Calculated properties

With r2SCAN+U, we obtain for Sr2YFe3O8 in P4/mmm, #123 a basal-plane hole effective mass of 0.45 m_0. Calculations on Sr3Pt4As4 in Pmmm, #47 with r2SCAN yield a reflectance at a wavelength of 450 nm of 36 %, a reflectance at a wavelength of 550 nm of 39 %, a reflectance at a wavelength of 633 nm of 43 % and a reflectance at a wavelength of 650 nm of 44 %. With r2SCAN with HSE06's shift, we obtain for amorphous As0.23Te0.35Se0.42 (remark: a learned potential made the glass) a refractive index at 1550 nm of 3.671. With r2SCAN+rVV10, we obtain for Fm-3m TaN(100) on Fm-3m BaS(100) (remark: this method failed a lab check: work of separation) a work of separation (WoS) of 0.87 J/m^2. With r2SCAN + SOC, we obtain for holes in Ca3Zr2O7 in Cmcm, #63 a Seebeck coefficient at 300 K and a carrier concentration of 1e+18 cm⁻³ of 672 μV K⁻¹, a Seebeck coefficient at 300 K and a carrier concentration of 1e+19 cm⁻³ of 475 μV K⁻¹, a Seebeck coefficient at 300 K and a carrier concentration of 1e+20 cm⁻³ of 284 μV K⁻¹ and a Seebeck coefficient at 300 K and a carrier concentration of 1e+21 cm⁻³ of 122 μV K⁻¹. Calculations on La5Al4Br4 in I4/mcm with r2SCAN+rVV10 yield an imaginary part of the dielectric constant due to interband transitions at 0.5 eV of 49, an imaginary part of the dielectric constant due to interband transitions at 0.75 eV of 19, an imaginary part of the dielectric constant due to interband transitions at 1 eV of 15, an imaginary part of the dielectric constant due to interband transitions at 1.25 eV of 16, an imaginary part of the dielectric constant due to interband transitions at 1.5 eV of 15 and an imaginary part of the dielectric constant due to interband transitions at 2 eV of 14. Calculations on Rh5CuAl4 in P4/mmm, #123 with r2SCAN yield an electronic DOS at the Fermi energy of 0.29 per eV per atom. With PBEsol+DMFT, we obtain for YCoAl2 in Cmcm a highest long-lived on-site d-electron moment in the paramagnetic (PM) phase of 0.132 μB, a largest instantaneous d-shell magnetic moment of 1.368 μB and a mass enhancement factor of 1.154. Calculations on amorphous silicon strontium oxynitride (Sr/(Si+Sr) = 0.05, N/(N+O) = 0.48) with r2SCAN+rVV10 (remark: a learned potential made the glass) yield a density ρ of 2.81 g/cm3. Calculations on ZnGa2O2 in P21/c, #14 with r2SCAN+rVV10 yield a density ρ of 5.59 g/cm3, an energy relative to the most stable decomposition products of 45 meV/atom, a cohesive energy Ec of 4.09 eV atom⁻¹ and a N(EF) of 0.05 per eV per atom. Calculations on Pd4AgSn in C2/m with r2SCAN yield a NN Pd–Sn separation of 2.78 angstrom, a NN Pd–Ag separation of 2.81 angstrom and a dNN(Pd–Pd) of 2.81 angstrom. With r2SCAN+rVV10, we obtain for a (100) slab of BaTeSe3 in Pnma, #62 (Te termination above 3 Se, from the bulk band edges) a surface ionization potential of 4.81 eV.